Calculated properties

* Sr2Ge2Si (P42/mcm): PET-MAD, harmonic, on a structure that the potential relaxed and DFT didn't MLIP ratio of the top to the bottom of the first phonon gap (1 if gapless) 1.2, MLIP zero-point energy E<sub>ZPE</sub> 27.1 meV atom⁻¹, vibrational entropy at 298 K by a learned potential 189.0 J/(mol K)
* GaMg<sub>2</sub>PN<sub>4</sub> (Pc, No. 7): a learned potential, harmonic, on a structure that the potential relaxed and DFT didn't MLIP ratio of the top to the bottom of the first phonon gap (1 if gapless) 1.02, MLIP zero-point energy E<sub>ZPE</sub> 92.9 meV atom⁻¹, vibrational entropy at 298 K by a learned potential 100.8 J/(mol K)
* Ti<sub>8</sub>Si (P-3m1, No. 164): PET-OMat, harmonic, on a structure that the potential relaxed and DFT didn't MLIP ratio of the top to the bottom of the first phonon gap (1 if gapless) 1, MLIP zero-point energy E<sub>ZPE</sub> 36.5 meV atom⁻¹, vibrational entropy at 298 K by a learned potential 259.2 J/(mol K)
* V<sub>2</sub>Ti<sub>2</sub>NiN<sub>3</sub> (Cmcm, No. 63): PET-OMat, harmonic, on a structure that the potential relaxed and DFT didn't MLIP ratio of the top to the bottom of the first phonon gap (1 if gapless) 1.4, MLIP zero-point energy E<sub>ZPE</sub> 65.0 meV atom⁻¹, vibrational entropy at 298 K by a learned potential 152.8 J/(mol K)